Ga4IrNi3 (No. 139) by DFT (r2SCAN) -> total spin mag. moment incl. SO coupling 0.51 μB per formula unit
CdGaNd (No. 189) by DFT (r2SCAN) -> 5d-projected electron count per Nd site in the occupied bands 2.3, neodymium 5d band centre (filled states only, Fermi level at zero) -2.00 eV, 4d-projected electron count per Cd site in the occupied bands 9.9, cadmium 4d band centre (filled states only, Fermi level at zero) -9.23 eV, 4s-projected electron count per Ga site in the occupied bands 1.3, gallium 4s band centre (filled states only, Fermi level at zero) -6.25 eV
Al9Fe2La (No. 141) by DFT (r2SCAN) -> La 5d PDOS at EF (states/eV/La atom) 0.76, La 4f PDOS at EF (states/eV/La atom) 0.13, Fe 3d PDOS at EF (states/eV/Fe atom) 0.96, Al 3p PDOS at EF (states/eV/Al atom) 0.23
Ag2RuF6 (C2/m) by hybrid DFT (HSE06) -> high-frequency dielectric constant ε∞ 3.03, n 1.74, Δn 0.022, below-bandgap Fresnel reflectance 0.073, electronic polarizability volume 12.8 Å³ per formula unit
C3H6N8 (No. 2) by hybrid DFT (HSE06) -> theoretical lowest direct bandgap 5.29 eV, theoretical E_gap with SO coupling 5.27 eV
VH2 on diamond(111) by DFT (r2SCAN) -> γ_int 0.53 J/m^2
TaC(100) on top of Hf(0001) by r2SCAN+rVV10 -> W_sep 3.68 J/m^2, closest atomic contact across the interface 2.25 angstrom, contact potential difference Φ(film) − Φ(substrate) -0.971 eV
AlIn5Sr (No. 123) by DFT (r2SCAN) -> interband imaginary permittivity ε″ at 3 eV 10, interband imaginary permittivity ε″ at 5 eV 3.1